## Sc₂Pt₄Al₃ (Cmce)
r²SCAN results
states at Fermi level with spin-orbit coupling: 0.41 per eV per atom
cohesive energy with spin-orbit coupling: 5.57 eV/atom